With DFT (r2SCAN), we obtain for BaAg2ZnF8 (space group P-1) (at 300 K) a frequency below which phonons contribute 50% of κ$_L$ in 100 nm grains of 48 cm-1 and a frequency below which phonons contribute 90% of κ$_L$ in 100 nm grains of 195 cm-1.
Calculations on tetragonal europium(II) bromide (space group P4/n, tetragonal) (T/K = 300) with r²SCAN+rVV10 yield a frequency below which phonons contribute 50% of κ$_L$ in 100 nm grains of 25 cm-1 and a frequency below which phonons contribute 90% of κ$_L$ in 100 nm grains of 112 cm-1.
With r²SCAN+rVV10, we obtain for monoclinic K$_2$B$_2$Se$_7$ (space group C2/c, monoclinic) (T/K = 300) a frequency below which phonons contribute 50% of κ$_L$ in 100 nm grains of 29 cm-1 and a frequency below which phonons contribute 90% of κ$_L$ in 100 nm grains of 100 cm-1.
With DFT (r2SCAN), we obtain for orthorhombic Gd$_2$CaO$_4$ (space group Pnma, orthorhombic) (T/K = 300) a frequency below which phonons contribute 50% of κ$_L$ in 100 nm grains of 78 cm-1 and a frequency below which phonons contribute 90% of κ$_L$ in 100 nm grains of 230 cm-1.
With r²SCAN+rVV10, we obtain for tetragonal In$_2$AuCuTe$_4$ (space group I-4, tetragonal) (T/K = 300) a frequency below which phonons contribute 50% of κ$_L$ in 100 nm grains of 39 cm-1 and a frequency below which phonons contribute 90% of κ$_L$ in 100 nm grains of 71 cm-1.
Calculations on MgGaAlTeSe3 (space group P1) (at 300 K) with r²SCAN+rVV10 yield a frequency below which phonons contribute 50% of κ$_L$ in 100 nm grains of 48 cm-1 and a frequency below which phonons contribute 90% of κ$_L$ in 100 nm grains of 97 cm-1.
Calculations on monoclinic MnCuLaSe$_3$ (space group P2$_1$/m, monoclinic) (T/K = 300) with DFT (r2SCAN) yield a frequency below which phonons contribute 50% of κ$_L$ in 100 nm grains of 44 cm-1 and a frequency below which phonons contribute 90% of κ$_L$ in 100 nm grains of 114 cm-1.
Calculations on triclinic MgFeC$_2$O$_6$ (space group P-1, triclinic) (T/K = 600) with r²SCAN+U yield a frequency below which phonons contribute 50% of κ$_L$ in 100 nm grains of 126 cm-1 and a frequency below which phonons contribute 90% of κ$_L$ in 100 nm grains of 276 cm-1.
Calculations on rhombohedral scandium(III) sulfide (space group R-3, rhombohedral) (T/K = 300) with DFT (r2SCAN) yield a frequency below which phonons contribute 50% of κ$_L$ in 100 nm grains of 83 cm-1 and a frequency below which phonons contribute 90% of κ$_L$ in 100 nm grains of 218 cm-1.
With r²SCAN+rVV10, we obtain for tetragonal AlGaMnSe$_4$ (space group I-4, tetragonal) (T/K = 600) a frequency below which phonons contribute 50% of κ$_L$ in 100 nm grains of 46 cm-1 and a frequency below which phonons contribute 90% of κ$_L$ in 100 nm grains of 94 cm-1.
Calculations on monoclinic ZnGeAsP (space group Cc, monoclinic) (T/K = 600) with DFT (r2SCAN) yield a frequency below which phonons contribute 50% of κ$_L$ in 100 nm grains of 66 cm-1 and a frequency below which phonons contribute 90% of κ$_L$ in 100 nm grains of 145 cm-1.
Calculations on monoclinic CrCsP$_2$O$_7$ (space group P2$_1$/c, monoclinic) (T/K = 300) with r²SCAN+U yield a frequency below which phonons contribute 50% of κ$_L$ in 100 nm grains of 85 cm-1 and a frequency below which phonons contribute 90% of κ$_L$ in 100 nm grains of 350 cm-1.
With DFT (r2SCAN), we obtain for Gd2Hf2O5S2 (space group I4/mmm) (at 300 K) a frequency below which phonons contribute 50% of κ$_L$ in 100 nm grains of 73 cm-1 and a frequency below which phonons contribute 90% of κ$_L$ in 100 nm grains of 261 cm-1.
With r²SCAN+rVV10, we obtain for monoclinic Al$_2$GaTe$_3$ (space group C2/m, monoclinic) (T/K = 600) a frequency below which phonons contribute 50% of κ$_L$ in 100 nm grains of 44 cm-1 and a frequency below which phonons contribute 90% of κ$_L$ in 100 nm grains of 86 cm-1.
With DFT (r2SCAN), we obtain for triclinic BaSi$_7$P$_{10}$ (space group P1, triclinic) (T/K = 300) a frequency below which phonons contribute 50% of κ$_L$ in 100 nm grains of 92 cm-1 and a frequency below which phonons contribute 90% of κ$_L$ in 100 nm grains of 226 cm-1.
With DFT (r2SCAN), we obtain for pseudowollastonite-type barium germanate (T/K = 300) a frequency below which phonons contribute 50% of κ$_L$ in 100 nm grains of 48 cm-1 and a frequency below which phonons contribute 90% of κ$_L$ in 100 nm grains of 130 cm-1.
Calculations on monoclinic Mn$_3$Hg$_2$O$_8$ (space group C2/m, monoclinic) (T/K = 600) with r²SCAN+U yield a frequency below which phonons contribute 50% of κ$_L$ in 100 nm grains of 81 cm-1 and a frequency below which phonons contribute 90% of κ$_L$ in 100 nm grains of 392 cm-1.
Calculations on hexagonal gallium(II) sulfide (space group P-6m2, hexagonal) (T/K = 600) with r²SCAN+rVV10 yield a frequency below which phonons contribute 50% of κ$_L$ in 100 nm grains of 84 cm-1 and a frequency below which phonons contribute 90% of κ$_L$ in 100 nm grains of 140 cm-1.
With DFT (r2SCAN), we obtain for rhombohedral ScKO$_2$ (space group R-3m, rhombohedral) (T/K = 300) a frequency below which phonons contribute 50% of κ$_L$ in 100 nm grains of 143 cm-1 and a frequency below which phonons contribute 90% of κ$_L$ in 100 nm grains of 320 cm-1.
With DFT (r2SCAN), we obtain for HgP2 (space group Pna21) (at 300 K) a frequency below which phonons contribute 50% of κ$_L$ in 100 nm grains of 49 cm-1 and a frequency below which phonons contribute 90% of κ$_L$ in 100 nm grains of 186 cm-1.
With r²SCAN+rVV10, we obtain for vacancy-ordered double perovskite rubidium hexachloropalladate (space group Fm-3m, cubic) (T/K = 300) a frequency below which phonons contribute 50% of κ$_L$ in 100 nm grains of 40 cm-1 and a frequency below which phonons contribute 90% of κ$_L$ in 100 nm grains of 69 cm-1.
Calculations on orthorhombic MnDy$_2$BaO$_5$ (space group Pnma, orthorhombic) (T/K = 300) with r²SCAN+U yield a frequency below which phonons contribute 50% of κ$_L$ in 100 nm grains of 57 cm-1 and a frequency below which phonons contribute 90% of κ$_L$ in 100 nm grains of 241 cm-1.
With DFT (r2SCAN), we obtain for tetragonal Mg$_2$NF (space group I4$_1$/amd, tetragonal) (T/K = 600) a frequency below which phonons contribute 50% of κ$_L$ in 100 nm grains of 157 cm-1 and a frequency below which phonons contribute 90% of κ$_L$ in 100 nm grains of 407 cm-1.
With r²SCAN+U, we obtain for trigonal Ta$_2$Ni$_4$O$_9$ (space group P-3c1, trigonal) (T/K = 600) a frequency below which phonons contribute 50% of κ$_L$ in 100 nm grains of 66 cm-1 and a frequency below which phonons contribute 90% of κ$_L$ in 100 nm grains of 185 cm-1.
With DFT (r2SCAN), we obtain for GdWO4Br (space group P-1) (at 300 K) a frequency below which phonons contribute 50% of κ$_L$ in 100 nm grains of 49 cm-1 and a frequency below which phonons contribute 90% of κ$_L$ in 100 nm grains of 294 cm-1.
Calculations on Y4SnTe4 (space group C2/m) (at 300 K) with r²SCAN+rVV10 yield a frequency below which phonons contribute 50% of κ$_L$ in 100 nm grains of 54 cm-1 and a frequency below which phonons contribute 90% of κ$_L$ in 100 nm grains of 123 cm-1.
Calculations on monoclinic RbAuSe$_2$O$_8$ (space group C2/m, monoclinic) (T/K = 300) with DFT (r2SCAN) yield a frequency below which phonons contribute 50% of κ$_L$ in 100 nm grains of 62 cm-1 and a frequency below which phonons contribute 90% of κ$_L$ in 100 nm grains of 485 cm-1.
Calculations on triclinic La$_2$B$_4$O$_9$ (space group P-1, triclinic) (T/K = 600) with DFT (r2SCAN) yield a frequency below which phonons contribute 50% of κ$_L$ in 100 nm grains of 73 cm-1 and a frequency below which phonons contribute 90% of κ$_L$ in 100 nm grains of 351 cm-1.
Calculations on monoclinic CoSO$_4$·H$_2$O (space group C2/c, monoclinic) (T/K = 300) with r²SCAN+U yield a frequency below which phonons contribute 90% of κ$_L$ in 100 nm grains of 219 cm-1.
Calculations on tetragonal Al$_2$SrTe$_4$ (space group I422, tetragonal) (T/K = 600) with r²SCAN+rVV10 yield a frequency below which phonons contribute 50% of κ$_L$ in 100 nm grains of 45 cm-1 and a frequency below which phonons contribute 90% of κ$_L$ in 100 nm grains of 306 cm-1.
Calculations on tetragonal YInAs$_2$O$_8$ (space group I-4m2, tetragonal) (T/K = 600) with DFT (r2SCAN) yield a frequency below which phonons contribute 50% of κ$_L$ in 100 nm grains of 80 cm-1 and a frequency below which phonons contribute 90% of κ$_L$ in 100 nm grains of 269 cm-1.
Calculations on rhombohedral cadmium phosphite (space group R-3, rhombohedral) (T/K = 300) with DFT (r2SCAN) yield a frequency below which phonons contribute 50% of κ$_L$ in 100 nm grains of 43 cm-1 and a frequency below which phonons contribute 90% of κ$_L$ in 100 nm grains of 113 cm-1.